Calculated properties

r2SCAN predicts that ZnCd2MgTe2S2 (space group Cmm2) has an energy relative to the composition-weighted average of MgCd2ZnTe4 and MgCd2ZnS4 in their P-42m forms of 48.11 meV/atom.